Computed values

Compound  Symmetry  Functional  Result
Al2ZrTe4Br2  P-3m1  r²SCAN+D4  unit cell volume 297.8 Å³; number of atoms in the cell 9
Sc3AsS2  C2/m, #12  PET-MAD-S 1.6 (machine-learned potential)  cell volume V 223.5 Å³; number of atoms in the cell 12
Al11Mo14B14  Cmmm, #65  r2SCAN  unit cell volume (78 atoms) 887.6 Å³
InAuSe2  I-42m, #121  r2SCAN  unit cell volume (Z = 4) 462.7 Å³
CuNi5Se6  R-3, #148  MACE-MPA-0 (machine-learned potential)  cell volume V (hexagonal axes) 571.6 Å³; number of formula units Z 3
BiHgAs  R3m, #160  rev-vdW-DF2  unit cell volume (hexagonal axes) 274.4 Å³; number of formula units Z 3
CsSrBr3  Pnma  r2SCAN  conventional cell volume (20 atoms) 822.4 Å³
InGa2P3  Cmc21  PET-MAD-S 1.6 (machine-learned potential)  unit cell volume 527.4 Å³; number of formula units Z 4
VOsNa2O6  R3, #146  r²SCAN+U  unit-cell volume (hexagonal axes) 356.4 Å³; number of formula units Z 3; volume per atom 11.88 Å³
V3Ta4C7  R-3m, #166  PET-MAD-S 1.6 (machine-learned potential)  cell volume (hexagonal axes, Z = 3) 428.5 Å³; volume per atom 10.20 Å³
MnZrSi  P-62m, #189  r2SCAN  cell volume (Z = 3) 146.7 Å³
B18H16S2  P21/c, #14  r2SCAN  unit cell volume (Z = 2) 815.8 Å³; volume per atom 11.33 Å³
GdAgOSe  I41md  SevenNet-0 (machine-learned potential)  cell volume (16 atoms) 315.6 Å³
ordered ZrGe1.5Si0.5  Pmma, #51  r2SCAN  volume of the conventional unit cell (12 atoms) 214.4 Å³
TiZrCa2Ge2O10  P-1, #2  r2SCAN  conventional cell volume 202.4 Å³; number of formula units Z 1; volume per atom 12.65 Å³
AlGaZn3Se6  R3m, #160  HSE06  unit cell volume (hexagonal axes) 755.6 Å³; number of atoms in the cell 33
Ga2BaGe2  P-3m1, #164  PBEsol  volume of the conventional unit cell (Z = 1) 122.6 Å³
NaClF2  C2/m, #12  r2SCAN  volume of the conventional unit cell (8 atoms) 129.0 Å³
CuZr3Sc3Te2  P-62m, #189  r2SCAN  conventional cell volume 191.8 Å³; number of atoms in the cell 9
NbSnCaN3  Cc, #9  r2SCAN  volume of the unit cell 404.9 Å³; number of formula units Z 4
MgSnO2  Aem2, #39  rev-vdW-DF2  conventional cell volume (Z = 4) 213.5 Å³
SnMn3  P63/mmc, #194  B3LYP  volume of the unit cell 149.7 Å³; number of atoms in the cell 8
InTi2C  P63/mmc, #194  PBE  unit cell volume (Z = 2) 122.1 Å³
TaMoN  P4/nmm  PET-OMAD-S (machine-learned potential)  unit-cell volume 72.74 Å³; number of formula units Z 2; volume per atom 12.12 Å³
ZnTa3N  Cmcm, #63  r2SCAN  unit cell volume 283.0 Å³; number of formula units Z 4; volume per atom 14.15 Å³
La2Y  P63/mmc  PBEsol  cell volume 197.2 Å³; number of formula units Z 2
Hf2GeSi3  C2, #5  PBEsol  unit cell volume 193.4 Å³; number of formula units Z 2
Ni2Pt3Ir5  Cm, #8  SevenNet-l3i5 (machine-learned potential)  unit-cell volume 286.5 Å³; number of formula units Z 2
ordered Mg0.5Cd0.5Ag  Fm-3m, #225  r2SCAN  unit cell volume 292.2 Å³; number of atoms in the cell 16
Hf2WSiO8  Pm, #6  PET-OMat-S (machine-learned potential)  volume of the unit cell 137.4 Å³; number of atoms in the cell 12; volume per atom 11.45 Å³
face-centered cubic magnesium  -  RPBE  unit cell volume 95.45 Å³; number of atoms in the cell 4; volume per atom 23.86 Å³
Pd2Ca2NH  Pmmm, #47  r2SCAN  unit cell volume 96.12 Å³; number of atoms in the cell 6